compound & symmetry & system & theory & remark & result \\
\hline
alpha-quartz SiO2 & P3_221, trigonal & nitrogen on the oxygen site next to nitrogen on the oxygen site & HSE06 & the host may rearrange around N_O–N_O(+3); N_O–N_O(+3) may not be converged & binding energy (positive if they attract) (Fermi level at the valence band's top) 2.45 eV \\
double perovskite He2CaZrF6 & - & - & r2SCAN & - & energy above hull 29 meV/atom; cohesive energy 4.59 eV/atom; density 2.70 g/cm³ \\
film of CoGa(110) (Pm-3m) on Ag2O(110) (Pn-3m) & - & - & r²SCAN+rVV10 & this method failed a lab check: work of separation & work of separation 2.08 J/m² \\
tetragonal ordered SrMg2Ga1.5Al0.5 & P-4m2, tetragonal & - & r2SCAN & - & permittivity at 633 nm (ε1) -3.7; permittivity at 633 nm (ε2) 17 \\
monoclinic TlYGeS4 & P2_1/m, monoclinic & - & r²SCAN+rVV10 shifted to the HSE06 gap & - & onset of direct absorption at 1 per μm 3.30 eV; calculated onset above band gap 0.44 eV; onset of direct absorption at 10 per μm 3.93 eV; direct absorption at 589 nm 0.00 per μm; efficiency of an ideal solar cell 0.5 μm thick by direct absorption 2.9 % \\
tetragonal CrCo2GaC & P4/mmm, tetragonal & - & r2SCAN & - & volume 10.8 Å³/atom \\
trigonal ordered Hg0.125Zn0.875S0.875Se0.125 & P3m1, trigonal & - & PET-MAD-S 1.6 (machine-learned potential) & - & bulk modulus 70 GPa \\
TaAs & R3m & - & LAK & - & volume 18.1 Å³/atom \\